V$_3$Fe intermetallic (Pm-3n) | r2SCAN | maximum local moment m$_{max}$ 1.62 μB | net magnetization 0.00 T | magnitude of the spin polarization at the Fermi level 0.00 % | energy by which FM order is favored over the best competing order -24 meV per magnetic atom
NiTcSbO7 (P-3) | r2SCAN+U+rVV10 | maximum local moment m$_{max}$ 1.71 μB | net magnetization 0.00 T | energy by which FM order is favored over the best competing order -2 meV per magnetic atom
AgNiF$_3$ (silver nickel fluoride) (Cmcm) | r2SCAN | maximum local moment m$_{max}$ 1.70 μB | net magnetization 0.00 T | energy by which FM order is favored over the best competing order -20 meV per magnetic atom
CsTiVF6 (Imma) | r2SCANh | maximum local moment m$_{max}$ 2.24 μB | net magnetization 0.32 T | energy by which FM order is favored over the best competing order 3 meV per magnetic atom
CrTiO$_2$N (Cc) | r2SCAN | maximum local moment m$_{max}$ 2.30 μB | net magnetization 0.00 T | energy by which FM order is favored over the best competing order -10 meV per magnetic atom
LaFeGe2O7 (P3221) | r2SCAN+U | maximum local moment m$_{max}$ 3.82 μB | net magnetization 0.00 T | energy by which FM order is favored over the best competing order -13 meV per magnetic atom
CuZn$_3$O$_4$ (copper zinc oxide) (Pc) | r2SCAN+U+rVV10 (remark: the magnetic order is undecided) | maximum local moment m$_{max}$ 0.70 μB | net magnetization 0.00 T | energy by which FM order is favored over the best competing order 0.0 meV per magnetic atom
Li$_2$Ni$_3$FeSc$_2$O$_8$ (C2) | r2SCAN+U (remark: the magnetic order is undecided) | maximum local moment m$_{max}$ 3.40 μB | net magnetization 0.15 T | energy by which FM order is favored over the best competing order -108 meV per magnetic atom
MnAlB4 (I-4m2) | r2SCAN | maximum local moment m$_{max}$ 2.59 μB | net magnetization 0.60 T | magnitude of the spin polarization at the Fermi level 31 % | energy by which FM order is favored over the best competing order 7 meV per magnetic atom
Ni$_4$O$_3$(O$_2$) (R-3m) | r2SCAN+U | maximum local moment m$_{max}$ 1.66 μB | net magnetization 0.00 T | energy by which FM order is favored over the best competing order -85.3 meV per magnetic atom
Ca$_2$Ni$_6$AlO$_{14}$ (calcium nickel aluminum oxide) (P2$_1$/m) | r2SCAN | maximum local moment m$_{max}$ 0.82 μB | magnitude of the spin polarization at the Fermi level 0.00 %
Tm$_3$Fe$_4$Ge$_4$ (thulium iron germanide) (Immm) | r2SCAN (remark: 4f moments left out) | maximum local moment m$_{max}$ 2.62 μB | net magnetization 0.00 T | magnitude of the spin polarization at the Fermi level 0.00 % | energy by which FM order is favored over the best competing order -77 meV per magnetic atom